TiNbO4, film, in (110) orientation,, film thickness ca. 7 Å, Miller indices {100} in the underlying tetragonal lattice, S substitution at the outermost O positions by PBEsol+DMFT => Sommerfeld coefficient γ 9.144 mJ/(mol K²)
Zr4Ir2Co (R-3m), (0001) in-plane biaxial strain of +2% by PBEsol+DMFT => Sommerfeld coefficient γ 25.263 mJ/(mol K²)